SevenNet-l3i5 (machine-learned potential) run on TaAu6Ag (C2/m) finished: unit-cell volume (16 atoms) = 286.0 Å³, volume per atom = 17.87 Å³
PBE+D3(BJ) run on WTe2 (Pmn21) finished: volume of the unit cell (12 atoms) = 294.2 Å³
DFT-HSE06 run on Ta2NbGa2 (P4/mbm) finished: unit cell volume = 165.3 Å³, number of atoms in the cell = 10
r²SCAN+rVV10 run on Ba8Sb4H2O (I4/mmm) finished: cell volume = 1014 Å³, number of formula units Z = 2
r²SCAN+rVV10 run on TaAs (I4_1md) finished: unit cell volume = 137.6 Å³, number of formula units Z = 4, volume per atom = 17.20 Å³
PET-OMat-S (machine-learned potential) run on MnFe2Si (P4/mmm) finished: unit cell volume (4 atoms) = 45.95 Å³, volume per atom = 11.49 Å³
SevenNet-0 (machine-learned potential) run on ScNbInC (P6_3mc) finished: cell volume = 136.1 Å³, number of atoms in the cell = 8
DFT-r2SCAN run on Hf5Si3 (Pnma) finished: cell volume V (Z = 4) = 597.1 Å³, volume per atom = 18.66 Å³